First-principles data

Q: What does r2SCAN+U give for monoclinic MnCrP2O8 in P2_1/m?
A: The highest lattice vibrational frequency is 1221 1/cm, the highest zone-centre LO frequency is 1215 1/cm, the average phonon frequency is 506 1/cm, the TD derived from the average phonon frequency is 971 K, the largest gap in the vibrational density of states (VDOS) is 185 1/cm and the ZPVE is 94.2 meV/atom.

Task: estimate the r2SCAN+rVV10 result for trigonal MoW3Se6S2 in P3m1.
Answer: highest lattice vibrational frequency 423 1/cm, average phonon frequency 216 1/cm, TD derived from the average phonon frequency 415 K, largest gap in the vibrational density of states (VDOS) 0 1/cm, ZPVE 40.2 meV/atom and constant-volume specific heat (Cv, 298 K) 0.228 kJ/(kg K)

Q: What does r2SCAN+rVV10 give for orthorhombic C2H6N4O4PRb in Fdd2?
A: The highest lattice vibrational frequency is 3565 1/cm, the highest zone-centre LO frequency is 3565 1/cm, the average phonon frequency is 989 1/cm, the TD derived from the average phonon frequency is 1898 K, the largest gap in the vibrational density of states (VDOS) is 1566 1/cm and the ZPVE is 184.0 meV/atom.

Q: What does r²SCAN give for cubic Cu6YO8Br in Fm-3m (remark: may be too low, without LO-TO splitting)?
A: The highest lattice vibrational frequency is 583 1/cm.

Task: estimate the r2SCAN+rVV10 result for tetragonal Hg2GeSiAs4 in I-4 (remark: may be too low, without LO-TO splitting).
Answer: highest lattice vibrational frequency 388 1/cm

Q: What does r2SCAN+rVV10 give for monoclinic ditin trisulfide in P2_1/m?
A: The highest lattice vibrational frequency is 327 1/cm, the highest zone-centre LO frequency is 326 1/cm, the average phonon frequency is 177 1/cm, the TD derived from the average phonon frequency is 339 K, the largest gap in the vibrational density of states (VDOS) is 0 1/cm and the ZPVE is 32.8 meV/atom.

Task: estimate the r²SCAN result for monoclinic Ti2Mn2CoS8 in C2/m.
Answer: highest lattice vibrational frequency 368 1/cm, average phonon frequency 217 1/cm, TD derived from the average phonon frequency 416 K, largest gap in the vibrational density of states (VDOS) 0 1/cm, ZPVE 40.3 meV/atom and constant-volume specific heat (Cv, 298 K) 0.563 kJ/(kg K)

Task: estimate the r2SCAN+rVV10 result for monoclinic ZrCu2Ba2Se5 in C2/m (remark: may be too low, without LO-TO splitting).
Answer: highest lattice vibrational frequency 227 1/cm

Task: estimate the r2SCAN+rVV10 result for tetragonal SnCdSb2 in I-42d (remark: may be too low, without LO-TO splitting).
Answer: highest lattice vibrational frequency 185 1/cm

Task: estimate the r²SCAN result for Ca2MgWO6 in P21/c.
Answer: highest lattice vibrational frequency 834 1/cm, average phonon frequency 360 1/cm, TD derived from the average phonon frequency 690 K, largest gap in the vibrational density of states (VDOS) 72 1/cm, ZPVE 66.9 meV/atom and constant-volume specific heat (Cv, 298 K) 0.497 kJ/(kg K)

Task: estimate the r2SCAN+rVV10 result for monoclinic TiInCoS3 in P2_1/m.
Answer: highest lattice vibrational frequency 393 1/cm, highest zone-centre LO frequency 392 1/cm, average phonon frequency 203 1/cm, TD derived from the average phonon frequency 390 K, largest gap in the vibrational density of states (VDOS) 0 1/cm and ZPVE 37.8 meV/atom

Task: estimate the r2SCAN+U result for orthorhombic MnBaKO4 in Pnma.
Answer: highest lattice vibrational frequency 871 1/cm, highest zone-centre LO frequency 863 1/cm, average phonon frequency 301 1/cm, TD derived from the average phonon frequency 577 K, largest gap in the vibrational density of states (VDOS) 386 1/cm and ZPVE 55.9 meV/atom

Q: What does r²SCAN give for tetragonal vanadium mononitride in I4_1md (remark: may be too low, without LO-TO splitting)?
A: The highest lattice vibrational frequency is 687 1/cm.

Task: estimate the r²SCAN result for monoclinic Mg11Cu2O13 in C2/m.
Answer: highest lattice vibrational frequency 701 1/cm, average phonon frequency 381 1/cm, TD derived from the average phonon frequency 731 K, largest gap in the vibrational density of states (VDOS) 0 1/cm, ZPVE 70.8 meV/atom and constant-volume specific heat (Cv, 298 K) 0.809 kJ/(kg K)

Task: estimate the r²SCAN result for α-sodium trioxovanadate(V).
Answer: highest lattice vibrational frequency 1036 1/cm, highest zone-centre LO frequency 1027 1/cm, average phonon frequency 374 1/cm, TD derived from the average phonon frequency 717 K, largest gap in the vibrational density of states (VDOS) 112 1/cm and ZPVE 69.5 meV/atom

Q: What does r²SCAN give for Ho3(SeO3)4F in P63mc (remark: has imaginary modes)?
A: The highest lattice vibrational frequency is 895 1/cm and the highest zone-centre LO frequency is 895 1/cm.

Task: estimate the r2SCAN+U result for MnF3 in C2/c.
Answer: highest lattice vibrational frequency 679 1/cm, highest zone-centre LO frequency 679 1/cm, average phonon frequency 293 1/cm, TD derived from the average phonon frequency 563 K, largest gap in the vibrational density of states (VDOS) 0 1/cm and ZPVE 54.5 meV/atom

Q: What does r²SCAN give for hexagonal Ru7Mo in P-6m2?
A: The highest lattice vibrational frequency is 264 1/cm, the average phonon frequency is 193 1/cm, the TD derived from the average phonon frequency is 371 K, the largest gap in the vibrational density of states (VDOS) is 0 1/cm, the ZPVE is 36.0 meV/atom and the constant-volume specific heat (Cv, 298 K) is 0.231 kJ/(kg K).

Q: What does r²SCAN give for cubic SnNiTh in F-43m?
A: The highest lattice vibrational frequency is 165 1/cm, the highest zone-centre LO frequency is 160 1/cm, the average phonon frequency is 122 1/cm, the TD derived from the average phonon frequency is 233 K, the largest gap in the vibrational density of states (VDOS) is 0 1/cm and the ZPVE is 22.6 meV/atom.

Q: What does r2SCAN+U give for triclinic VTi2AlO6 in P1?
A: The highest lattice vibrational frequency is 719 1/cm, the highest zone-centre LO frequency is 719 1/cm, the average phonon frequency is 396 1/cm, the TD derived from the average phonon frequency is 760 K, the largest gap in the vibrational density of states (VDOS) is 12 1/cm and the ZPVE is 73.7 meV/atom.

Task: estimate the r²SCAN result for monoclinic MgAlO5P in P2_1/c.
Answer: highest lattice vibrational frequency 1247 1/cm, highest zone-centre LO frequency 1247 1/cm, average phonon frequency 514 1/cm, TD derived from the average phonon frequency 986 K, largest gap in the vibrational density of states (VDOS) 118 1/cm and ZPVE 95.6 meV/atom

Task: estimate the r2SCAN+rVV10 result for monoclinic Nb2CaF12 in C2.
Answer: highest lattice vibrational frequency 758 1/cm, highest zone-centre LO frequency 755 1/cm, average phonon frequency 293 1/cm, TD derived from the average phonon frequency 562 K, largest gap in the vibrational density of states (VDOS) 111 1/cm and ZPVE 54.5 meV/atom

Task: estimate the r2SCAN+rVV10 result for monoclinic C2H4K2N8O2 in P2_1/c.
Answer: highest lattice vibrational frequency 3370 1/cm, highest zone-centre LO frequency 3370 1/cm, average phonon frequency 847 1/cm, TD derived from the average phonon frequency 1624 K, largest gap in the vibrational density of states (VDOS) 1552 1/cm and ZPVE 157.5 meV/atom

Task: estimate the r²SCAN result for SrMg2S3 in P-3m1.
Answer: highest lattice vibrational frequency 368 1/cm, highest zone-centre LO frequency 368 1/cm, average phonon frequency 198 1/cm, TD derived from the average phonon frequency 380 K, largest gap in the vibrational density of states (VDOS) 0 1/cm and ZPVE 36.8 meV/atom